compound	space group	functional	result
Al35SiAs36	P-3m1, #164	PBEsol	conventional cell volume 1295 Å³; number of atoms in the cell 72
Mo3Sb7	Im-3m, #229	PET-OMAD-S (machine-learned potential)	conventional cell volume (Z = 4) 859.0 Å³
Rh2Co8Ni	C2/m	PET-OMat-S (machine-learned potential)	conventional cell volume 254.5 Å³; number of formula units Z 2
BaCa2LaIn4	R-3m, #166	r2SCAN	conventional cell volume (hexagonal axes) 759.1 Å³; number of atoms in the cell 24
Sr2Fe2Sn2N	C2/m, #12	r2SCAN	conventional cell volume 313.5 Å³; number of atoms in the cell 14
Au2AgCu	Fm-3m, #225	PBEsol	conventional cell volume 250.1 Å³; number of atoms in the cell 16; volume per atom 15.63 Å³
Ga2NP	P-4m2, #115	r2SCAN	conventional cell volume 122.7 Å³; number of atoms in the cell 8; volume per atom 15.34 Å³
NiPdSi	P-62m	PBEsol	conventional cell volume (Z = 3) 111.9 Å³
Bi8Se5STe6	Pm, #6	PET-MAD-S 1.6+D3(BJ) (machine-learned potential)	conventional cell volume 625.8 Å³; number of formula units Z 1; volume per atom 31.29 Å³
Li8TiO6	P63cm, #185	PBEsol	conventional cell volume (30 atoms) 285.8 Å³
CuV2O6	I4122	r²SCAN+U	conventional cell volume 1201 Å³; number of atoms in the cell 36
NbCo2Cu	Immm, #71	vdW-DF3-opt1	conventional cell volume (Z = 2) 96.45 Å³
WMoSTe3	P-3m1	rev-vdW-DF2	conventional cell volume 280.6 Å³; number of formula units Z 2
Sn	P63/mmc, #194	WC	conventional cell volume (8 atoms) 278.0 Å³
Ti2Nb2SeS	Imma, #74	rVV10	conventional cell volume 444.1 Å³; number of formula units Z 4; volume per atom 18.50 Å³
LiCo2Al3O8	R3m	PBE+U	conventional cell volume (hexagonal axes, 42 atoms) 400.7 Å³
Sc7VPd40Sn8	I4/mmm, #139	r2SCAN	conventional cell volume (112 atoms) 1906 Å³
SnC7	P-43m	r2SCAN	conventional cell volume (Z = 1) 64.68 Å³
In3Al3AsP5	Cm	PBEsol	conventional cell volume 556.2 Å³; number of atoms in the cell 24
Cs2Ag2HfSe2S2	C2, #5	HSE06	conventional cell volume 569.2 Å³; number of atoms in the cell 18
Ba2SrCaS4	P2/m, #10	r2SCAN	conventional cell volume 232.9 Å³; number of formula units Z 1
Tc2Al5	C2/m, #12	r2SCAN	conventional cell volume 201.0 Å³; number of atoms in the cell 14
Mg2Zr3N5	Immm	PBEsol	conventional cell volume 226.6 Å³; number of atoms in the cell 20
TiNi2Pd	P4/mmm	r2SCAN	conventional cell volume (4 atoms) 50.24 Å³